L12 Ni$_3$Ge by r2SCAN meta-GGA => unit cell volume 44.09 Å³, number of atoms in the cell 4
SrLu$_2$O$_4$ (space group P2/m, no. 10) by r2SCAN meta-GGA => unit cell volume (Z = 1) 112.7 Å³
Y$_3$AlO (space group R$\bar{3}$m, no. 166) by SevenNet-0 (machine-learned potential) => unit cell volume (hexagonal axes, Z = 3) 318.3 Å³
NaYHgCl$_6$ (space group P$\bar{3}$1c, no. 163) by r2SCAN+rVV10 => unit cell volume (Z = 2) 476.6 Å³, volume per atom 26.48 Å³
AlGaAs$_2$ (space group Ima2, no. 46) by MACE-MPA-0 (machine-learned potential) => unit cell volume (32 atoms) 753.2 Å³
KNiO$_2$ (space group Pmmn, no. 59) by r2SCAN+U => unit cell volume (Z = 2) 112.0 Å³
MnP-type NiGe by rev-vdW-DF2 => unit cell volume 108.0 Å³, number of atoms in the cell 8, volume per atom 13.50 Å³
Pd$_9$Al$_2$Cd (space group P$\bar{3}$m1, no. 164) by r2SCAN meta-GGA => unit cell volume 179.8 Å³, number of atoms in the cell 12
Cs$_3$Br$_2$I (space group P$\bar{3}$m1, no. 164) by SevenNet-0 (machine-learned potential) => unit cell volume (Z = 1) 320.0 Å³
SnPtS2Se2 (space group P2/m) by r2SCAN+rVV10 => unit cell volume 136.2 Å³, number of atoms in the cell 6
Mg$_2$AuInSe$_4$ (space group Cm, no. 8) by SG4 => unit cell volume (16 atoms) 419.9 Å³
Cs$_2$LiAlCl$_6$ (space group Fm$\bar{3}$m, no. 225) by r2SCAN+rVV10 => unit cell volume (40 atoms) 997.2 Å³
TlBa$_6$Lu$_2$Ta$_3$O$_{18}$ (space group C2/m, no. 12) by r2SCAN meta-GGA => unit cell volume (60 atoms) 890.4 Å³
LaFeGe$_3$ (space group I4mm, no. 107) by optB88-vdW => unit cell volume 198.3 Å³, number of atoms in the cell 10
InAgRb2Cl6 double perovskite (space group No. 225) by r2SCAN+rVV10 => unit cell volume (40 atoms) 1103 Å³
Ca$_3$Pd$_8$Sn$_3$ (space group Pm$\bar{3}$m, no. 221) by r2SCAN meta-GGA => unit cell volume (Z = 1) 297.1 Å³
CaSc$_2$Cu$_3$ (space group P4/mmm, no. 123) by HSE06 hybrid DFT => unit cell volume 114.7 Å³, number of formula units Z 1, volume per atom 19.11 Å³
In$_4$GaP$_4$As (space group Imm2, no. 44) by r2SCAN meta-GGA => unit cell volume (20 atoms) 502.2 Å³
β-UO$_2$(SO$_4$) by r2SCAN meta-GGA => unit cell volume (Z = 4) 497.0 Å³
C$_4$H$_{12}$Br$_4$FeN (space group F$\bar{4}$3m, no. 216) by r2SCAN+D3(BJ) => unit cell volume 1320 Å³, number of atoms in the cell 88
BaSnS$_2$ (space group P2$_1$/c, no. 14) by r2SCAN meta-GGA => unit cell volume 474.6 Å³, number of formula units Z 4
B$_6$O (space group R$\bar{3}$m, no. 166) by r2SCAN meta-GGA => unit cell volume (hexagonal axes) 307.0 Å³, number of atoms in the cell 42
Sr$_2$Pd$_6$AuSb (space group C2/m, no. 12) by r2SCAN meta-GGA => unit cell volume 438.0 Å³, number of atoms in the cell 20, volume per atom 21.90 Å³
LuInV$_2$O$_8$ (space group I$\bar{4}$, no. 82) by DFT (PBEsol) => unit cell volume 265.2 Å³, number of atoms in the cell 24